Calculations on Zn2GeSi2O8 (C2/m) with SevenNet-l3i5 (machine-learned potential) yield a unit-cell volume of 298.0 Å³ and a number of atoms in the cell of 26.

Calculations on Co5Pt2V (Pmmm) with r²SCAN yield a unit-cell volume (Z = 1) of 99.04 Å³.

Calculations on AlNbO4 (F-43m) with r²SCAN yield a unit-cell volume (24 atoms) of 565.9 Å³.

Calculations on InNZr2 (R-3m) with rVV10 yield a unit-cell volume (hexagonal axes) of 215.4 Å³ and a number of atoms in the cell of 12.

With HSE, we obtain for alpha-MnNaO2 (C2/m) a unit-cell volume of 86.40 Å³ and a number of atoms in the cell of 8.

With HISS, we obtain for AgAuC2N2S2 (Pmn21) a unit-cell volume (16 atoms) of 345.7 Å³.

Calculations on AgGdSi (P-62m) with SevenNet-0 (machine-learned potential) yield a unit-cell volume of 186.2 Å³ and a number of atoms in the cell of 9.

With PBE+U, we obtain for CrCuF10Sr2 (P-1) a unit-cell volume of 234.1 Å³, a number of formula units Z of 1 and a volume per atom of 16.72 Å³.